Computed values

* TlAl2TeBr5 [Pm, no. 6]: a learned potential, harmonic, on a structure that the potential relaxed and DFT didn't MLIP ratio of the top to the bottom of the first phonon gap (1 if gapless) 1.41, vibrational zero-point energy calculated with a machine learning force field 26.4 meV atom⁻¹, vibrational entropy at 298 K by a learned potential 412.2 J/(mol K)
* Re2O5 [Cmmm, no. 65]: a learned potential, harmonic, on a structure that the potential relaxed and DFT didn't MLIP ratio of the top to the bottom of the first phonon gap (1 if gapless) 1.08, vibrational zero-point energy calculated with a machine learning force field 77.4 meV atom⁻¹, vibrational entropy at 298 K by a learned potential 114.1 J/(mol K)
* Ca8Si17O36F12 [P2, no. 3]: a learned potential, harmonic, on a structure that the potential relaxed and DFT didn't MLIP ratio of the top to the bottom of the first phonon gap (1 if gapless) 1.12, vibrational zero-point energy calculated with a machine learning force field 89.8 meV atom⁻¹, vibrational entropy at 298 K by a learned potential 1183 J/(mol K)
* ZrNb2Te6 [P-31m, no. 162]: PET-OMat, harmonic (on a structure that the potential relaxed and DFT didn't) MLIP ratio of the top to the bottom of the first phonon gap (1 if gapless) 1.04, vibrational zero-point energy calculated with a machine learning force field 22.2 meV atom⁻¹, vibrational entropy at 298 K by a learned potential 379.8 J/(mol K), harmonic vibrational heat capacity at T = 298 K using a machine-learning force field (MLFF) 216.9 J/(mol K)
* Zr8H9 [F-43m, no. 216]: a learned potential, harmonic, on a structure that the potential relaxed and DFT didn't MLIP ratio of the top to the bottom of the first phonon gap (1 if gapless) 4.91, vibrational zero-point energy calculated with a machine learning force field 127.9 meV atom⁻¹, vibrational entropy at 298 K by a learned potential 313 J/(mol K)
* Nb6Sn2B [P-62m, no. 189], element: Sn: a learned potential, harmonic, on a structure that the potential relaxed and DFT didn't MLIP ratio of the top to the bottom of the first phonon gap (1 if gapless) 1.73, vibrational zero-point energy calculated with a machine learning force field 39.3 meV atom⁻¹, vibrational entropy at 298 K by a learned potential 260.1 J/(mol K), Sn-projected average phonon frequency ⟨ω⟩ (ML potential) 151 cm^-1, single-axis rms vibrational amplitude of tin at 298 K with a machine learning interatomic potential 0.066 Å
* ZrPd2Zn [P6_3/mmc, no. 194]: a learned potential, harmonic, on a structure that the potential relaxed and DFT didn't MLIP ratio of the top to the bottom of the first phonon gap (1 if gapless) 1.13, vibrational zero-point energy calculated with a machine learning force field 27.4 meV atom⁻¹, vibrational entropy at 298 K by a learned potential 143.2 J/(mol K)
* LuIr2B2 [Fddd, no. 70]: a learned potential, harmonic, on a structure that the potential relaxed and DFT didn't MLIP ratio of the top to the bottom of the first phonon gap (1 if gapless) 1.35, vibrational zero-point energy calculated with a machine learning force field 52.6 meV atom⁻¹, vibrational entropy at 298 K by a learned potential 142.0 J/(mol K)